First-principles data

Compound	System	Method	Remark	Surface energy [J/m2]
tetragonal potassium borohydride	(100) face, film thickness 7.0 Å	LAK	doubtful: it includes the strain energy of another functional's geometry	0.30